DFT results

r2SCAN gives Pt3Yb (Pm-3m) a density of 18.69 g/cm³, an energy above competing phases of 38 meV/atom and a cohesive energy of 5.64 eV/atom.

r2SCAN predicts that HgMgCs2Br6 (Fm-3m) has a formation energy of -1.5 eV/atom.